[DFT-r2SCAN] SrHg2Bi2 (I41/amd): unit cell volume = 741.6 Å³, number of formula units Z = 4
[PBE+D3] nitratine (sodium nitrate) (R-3c, #167): conventional cell volume (hexagonal axes) = 377.1 Å³, number of formula units Z = 6
[r2SCAN+rVV10] LiGaSi2SeS (P-3m1, #164): unit cell volume = 248.4 Å³, number of atoms in the cell = 12
[DFT (LDA)] CdZnAsBr (R3m, #160): volume of the conventional unit cell (hexagonal axes, 12 atoms) = 327.7 Å³